Calculated properties

At the r2SCAN+U level, MgMn2(PO4)2F2 (space group P1) shows a spontaneous magnetization of 0.53 T. According to r²SCAN, the calcium magnesium mercury fluoride CaMgHgF6 (space group P42nm) has an electric field gradient (EFG) V_zz at calcium nuclei of 2.22 ×10²¹ V/m², a Ca quadrupolar asymmetry parameter η_Q of 0.06, a Ca NQCC (absolute value) of 2.19 MHz, a frequency of the uppermost Ca NQR line of 0.470 MHz, an electric field gradient (EFG) V_zz at magnesium nuclei of 0.66 ×10²¹ V/m² and a Mg quadrupolar asymmetry parameter η_Q of 0.27. According to SCAN+rVV10, Ga7N2P2As3 (space group R3m) ((0001)-plane biaxial strain: +1.5%) has a strain energy of 5.297 meV atom⁻¹ and an average in-plane stress (σ_xx + σ_yy)/2 (tensile > 0) of 2.657 GPa. At the r2SCAN+rVV10 level, C14H18N4O2 (space group P-1) shows a carbon 2p occupation number per atom of 2.8, a band center ε_2p − E_VBM of occupied C states of -5.36 eV, a hydrogen 1s occupation number per atom of 0.7, a band center ε_1s − E_VBM of occupied H states of -5.59 eV, an oxygen 2p occupation number per atom of 4.4 and a band center ε_2p − E_VBM of occupied O states of -4.23 eV. At the PBEsol+DMFT at 600 K with a fixed double counting level, Ni5H4 (space group R-3m) shows a share of the density of states projected onto magnetic ions at the poorer gap edge in dynamical mean-field theory (0 if there is no gap or a wide band sets it) of 0.00 %. According to r²SCAN, intermetallic ZrFeRh4Zn2 (space group P4/mmm) has an optical absorption per unit volume of a small spherical particle in water between 400 and 700 nm of 9.8 μm²/μm³ and an optical absorption per unit volume of a small spherical particle in water between 700 and 1350 nm of 3.8 μm²/μm³. At the r²SCAN level, the lithium europium hydride LiEuH3 (space group Pm-3m) shows an elastic constant C11 of 118 GPa, an elastic constant C12 of 13.9 GPa and an elastic constant C44 of 52.8 GPa. At the PBEsol+DMFT level, a neutral missing Pd atom (next to 8 Pd and 6 Sn) in intermetallic Mn2Pd7Sn3 (space group I4/mmm) (periodic cell with 24 atoms) shows a maximum PM-phase persistent d-shell moment of 3.970 μ_B and a max. d-shell μ_inst of 4.050 μ_B. At the r²SCAN level, the barium chromium sulfide Ba2Cr5S10 (space group P-1) shows a mass per unit volume of 4.13 g/cm³. According to r²SCAN, Gd4RuCd (space group F-43m) has a spontaneous magnetization of 2.19 T and a spin polarization ratio at the Fermi level of 14 %. According to r²SCAN, the copper selenide Cu3Se2 (space group P-421m) has an unscreened Drude plasma energy of 2.19 eV, a minimum principal-axis bare plasma energy ħω_p,min of 2.13 eV, a solar absorptance of an opaque sample of 66 %, a luminous transmittance T_lum for a 10 nm thin film of 69 % and an average interband contribution to Im(ε) in the 800–2500 nm range of 15. At the r2SCAN+rVV10 level, Ca3Te2Se (space group Immm) shows an average partial charge on calcium by Bader partitioning of 1.48 e, an average partial charge on tellurium by Bader partitioning of -1.46 e and an average partial charge on selenium by Bader partitioning of -1.52 e. At the dielectric-dependent PBE0 level, 4H-SiC with a Hf0.9Y0.1O1.95 overlayer (remark: a learned potential made the glass) shows a calculated insulator band gap of 6.170 eV. At the HSE06 with spin-orbit coupling level, B2 CsBr (geometry optimized at the r²SCAN+rVV10 level) shows a calculated band gap E_g of 5.58 eV. In the lab, it shows a band gap of 7.3 eV (CsCl type, mostly low-temperature values). According to r2SCAN+rVV10, Sn4Ge3Si3 (space group Imm2) has a density of states N(E) averaged over approximately E_F ± 0.2 eV of 0.031 states/eV per atom. At the r²SCAN level, Hg6ZnS2Se5 (space group R3m) (+2.25% [0001]/[1-100] shear strain) shows a strain energy of 0.567 meV atom⁻¹ and a shear stress component of 0.294 GPa.